When a substitutional nitrogen impurity at the tellurium site (N_Te) in ScSb3Te6 (R-3m) (9e (0.5, 0, 0), under optimal growth conditions for forming this defect) is calculated with r²SCAN+rVV10 with HSE06 band edges, the E_form (E_F at midgap) is 2.72 eV.
We ran DFT (r2SCAN) on CuAu7Ga2Sb2 (I4/mmm) and found that its real part of the relative permittivity at 633 nm is -19 and its imaginary part of the dielectric function at 633 nm is 17.